DFT results

At the DFT (PBE) level, CoNi3GeSi3 (Pm) (on the lattice of CoPt3GeSi3) shows a DOS within ~0.2 eV of EF of 0.410 states/eV per atom.

According to DFT (PBEsol), rocksalt zirconium monoarsenide ((001) biaxial strain, ε∥ = +1.5%, ε⊥ = 0) has a DOS within ~0.2 eV of EF of 0.516 states/eV per atom, a ⟨vF⟩ of 7.139 10⁵ m/s and an avg. in-plane stress (+ = tension) of 4.750 GPa.

According to DFT (PBE), the (101) surface of CoNiSi4 (P4/mmm) (9.3 Å film) has a DOS within ~0.2 eV of EF of 0.230 states/eV per atom.

At the SCAN level, Au (gold) shows a DOS within ~0.2 eV of EF of 0.274 states/eV per atom and a ⟨vF⟩ of 13.89 10⁵ m/s.